First-principles data

YVMnSi2 (I-4m2) by DFT (r2SCAN) -> magnetic moment on the yttrium atom -0.09 Bohr magnetons, magnetic moment on the vanadium atom -1.71 Bohr magnetons, magnetic moment on the manganese atom 3.08 Bohr magnetons
InGeS3 (P-31m), (2-1-15) slab, 0.5 S (out of InGeS3) termination above Ge0.5S1.5 (out of InGeS3), InGe0.5S1.5 (out of InGeS3), InGeS2.5 (out of InGeS3) and InGeS3 by r2SCAN+rVV10 -> outward displacement of the outermost S atoms relative to the slab centre 0.95 angstrom
CaRu2SiC (Cmcm) by DFT (r2SCAN) -> N(E_F) 0.66 per eV per atom
Nb2Co3Cu (R-3m) by SevenNet-l3i5 (machine-learned potential) -> bulk modulus K 199 GPa